First-principles data

With HISS, we obtain for ScZrAl (space group P4/nmm) a volume of the unit cell of 126.7 Å³ and a number of formula units Z of 2.
Calculations on Y2Mn3CrSi4 (space group P-4m2) with SevenNet-l3i5 (machine-learned potential) yield a cell volume V (10 atoms) of 159.3 Å³.
With HSE06 hybrid DFT, we obtain for BaCaIr2Ge6 (space group Amm2) a cell volume V of 405.4 Å³, a number of formula units Z of 2 and a volume per atom of 20.27 Å³.
Calculations on Rb5Al13O22 (space group R3) with r2SCAN+rVV10 yield a cell volume (hexagonal axes) of 1500 Å³ and a number of formula units Z of 3.
With WC, we obtain for SrP (space group Fm-3m) a unit cell volume of 229.5 Å³ and a number of formula units Z of 4.
Calculations on GdMgPd (space group P-62m) with r2SCAN meta-GGA yield a cell volume V of 198.2 Å³, a number of atoms in the cell of 9 and a volume per atom of 22.02 Å³.
Calculations on SrCaI4 (space group Imma) with r2SCAN+rVV10 yield a unit cell volume of 1061 Å³ and a number of formula units Z of 4.
Calculations on thallium calcium chloride (space group Cmcm) with r2SCAN+rVV10 yield a cell volume V (20 atoms) of 551.6 Å³.
Calculations on Ba3GeO5 (space group P4/ncc) with r2SCAN meta-GGA yield a unit-cell volume (Z = 4) of 628.6 Å³.
With r2SCAN meta-GGA, we obtain for Ti2MnCoRh2Al2 (space group P-4m2) a unit cell volume of 110.4 Å³ and a number of atoms in the cell of 8.
With DFT (PBEsol), we obtain for Pb4SnTe5 (space group Immm) a volume of the conventional unit cell (20 atoms) of 659.5 Å³ and a volume per atom of 32.97 Å³.
With r2SCAN meta-GGA, we obtain for ordered Hf0.5Zr1.5O3 (space group Cmm2) a unit-cell volume (20 atoms) of 223.8 Å³.
With r2SCAN meta-GGA, we obtain for gadolinium orthogallate (space group Pnma) a conventional cell volume (20 atoms) of 224.4 Å³.
Calculations on lithium thioindate (space group R3m) with DFT (PBEsol) yield a cell volume V (hexagonal axes, Z = 3) of 268.6 Å³.
With r2SCAN meta-GGA, we obtain for NiSc7Cl12 (space group R-3) a unit cell volume (hexagonal axes, Z = 3) of 1384 Å³.
Calculations on Tm2SiO5 (space group P-1) with r2SCAN meta-GGA yield a conventional cell volume of 381.4 Å³, a number of atoms in the cell of 32 and a volume per atom of 11.92 Å³.
Calculations on CeThCN (space group R3m) with r2SCAN meta-GGA yield a cell volume V (hexagonal axes) of 215.2 Å³, a number of atoms in the cell of 12 and a volume per atom of 17.93 Å³.
With optPBE-vdW, we obtain for Mn3Co4Si (space group I4/mmm) a volume of the conventional unit cell of 183.1 Å³, a number of formula units Z of 2 and a volume per atom of 11.44 Å³.
With PET-OMAD-S (machine-learned potential), we obtain for Co3AlGa2 (space group P-3m1) a volume of the unit cell of 68.24 Å³ and a number of atoms in the cell of 6.
With r2SCAN meta-GGA, we obtain for BaSbO3 (space group R-3) a unit-cell volume (hexagonal axes) of 456.3 Å³, a number of formula units Z of 6 and a volume per atom of 15.21 Å³.
Calculations on CoNiGa2Ge (space group P3m1) with DFT (PBEsol) yield a unit cell volume (Z = 1) of 67.20 Å³.
With r2SCAN+SOC, we obtain for Zr3AlC2 MAX phase (space group P63/mmc) a cell volume V (Z = 2) of 192.0 Å³.
Calculations on VPt8 (space group I4/mmm) with r2SCAN+rVV10 yield a unit cell volume (Z = 2) of 266.6 Å³ and a volume per atom of 14.81 Å³.
With MACE-MPA-0 (machine-learned potential), we obtain for FeNiGa6 (space group Pmn21) a volume of the unit cell (16 atoms) of 257.2 Å³.
Calculations on ScNi2TaO6 (space group R3) with HSE06 hybrid DFT yield a cell volume (hexagonal axes) of 324.6 Å³ and a number of atoms in the cell of 30.
Calculations on AgGaTe2 (space group R3m) with rev-vdW-DF2 yield a conventional cell volume (hexagonal axes, Z = 3) of 304.3 Å³.
Calculations on Li5CuSbAs (space group Pmma) with r2SCAN meta-GGA yield a volume of the conventional unit cell of 274.2 Å³ and a number of formula units Z of 2.
With r2SCAN meta-GGA, we obtain for BaNpNbO6 (space group P-31c) a cell volume V (18 atoms) of 302.8 Å³.
With HSE06+D3, we obtain for boron triiodide (space group P63/m) a cell volume of 350.0 Å³, a number of formula units Z of 2 and a volume per atom of 43.75 Å³.
Calculations on B2 CoGa (space group Pm-3m) with DFT (PBEsol) yield a volume of the conventional unit cell (2 atoms) of 22.90 Å³.
With MACE-MPA-0 (machine-learned potential), we obtain for Ta8C5 (space group R-3m) a cell volume (hexagonal axes) of 506.8 Å³ and a number of formula units Z of 3.
Calculations on CsCl-type TlBr (space group Pm-3m) with MS2 yield a unit cell volume of 62.20 Å³, a number of atoms in the cell of 2 and a volume per atom of 31.10 Å³.